According to r²SCAN+rVV10, DyHoGeCl2 (P3m1) (remark: 4f levels left out) has a calculated smallest valence-to-conduction band separation at the same k-point of 0.64 eV.

At the HSE06 level, InB₃O₆ (R-3) shows a calculated smallest valence-to-conduction band separation at the same k-point of 5.95 eV.